YNi4Si (yttrium nickel silicide) (Cmmm) by r2SCAN meta-GGA => percent expansion of the a axis for 1% volume expansion 0.42, Δb/b (%) per 1% ΔV/V 0.34, percentage lattice strain Δc/c at 1% volume dilatation 0.25
Ba2AlNpS6 (barium aluminum neptunium sulfide) (Fm-3m) by r2SCAN meta-GGA => enthalpy of formation -1.8 eV atom⁻¹
P1 S4 Zn2 (I-42m) by mBEEF (remark: doubtful: it includes the strain energy of another functional's geometry) => enthalpy of formation -0.3 eV atom⁻¹
Mo9Se11 (molybdenum selenide) (P63/m) by r2SCAN meta-GGA => interband part of Im ε(ω) at a photon energy of 3 eV 10, interband part of Im ε(ω) at a photon energy of 5 eV 10
orthorhombic perovskite terbium cobaltite, 600 K by r2SCAN+U => ω at 50% κph accumulation 71 cm-1, ω at 90% κph accumulation 273 cm-1
amorphous 70.7HfO2·20.7TiO2·8.7La2O3 by r2SCAN+rVV10 (remark: a learned potential made the glass) => mean Born charge of Hf 5.02 e, mean Born charge of La 4.36 e, mean Born charge of O -2.53 e, mean Born charge of Ti 4.76 e
Cu2Rb2S4Ti (P42/mcm, tetragonal), Er atom occupying a Cu lattice site, in the growth that favours it most by r2SCAN with HSE06 band edges (remark: further charges may be stable) => E_form (EF at midgap) 2.79 eV
BaTa2N4 (barium tantalum nitride) (Cc) by r2SCAN meta-GGA (remark: signs depend on the cell's orientation) => EO coefficient r13 -0.68 pm/V, EO coefficient r51 0.40 pm/V, EO coefficient r62 0.24 pm/V, EO coefficient r21 0.22 pm/V
Ir5Zn2GaB2 (iridium zinc gallium boride) (P4/mbm) by r2SCAN meta-GGA (remark: metallic, and in good metals electrons carry most of the heat) => bulk-to-shear modulus ratio 2.40, longitudinal wave speed cL 5.07 km s⁻¹, shear wave velocity 2.62 km s⁻¹, Debye sound velocity vD 2.94 km s⁻¹, characteristic Debye temperature Θ 375 K, κL,min 1.1 W m-1 K-1
Mg2TiIr5B2 (P4/mbm), Zr substituting for Ti, 1 in 4 by r2SCAN+SOC (remark: doubtful) => electronic DOS in a window of about ±0.4 eV centered on the Fermi energy 0.218 states/eV per atom
Fe1 Na4 O12 Os1 W2 (P-1) by r2SCAN+U => K0 139 GPa
Ti8CrSb2 (titanium chromium antimonide) (Immm) by r2SCAN meta-GGA => average atomic basin volume of titanium from Bader analysis 13.8 Å3, average atomic basin volume of chromium from Bader analysis 20.3 Å3, average atomic basin volume of antimony from Bader analysis 30.1 Å3